First-principles data

compound, symmetry, method, result
Sn2Sb (12-31), P-3m1, r²SCAN+rVV10, surface energy 0.60 J/m2
KMg2MoF8, C2/m, DFT-HSE06, sizes of the largest moments within atomic spheres (Mo) 1.75 μB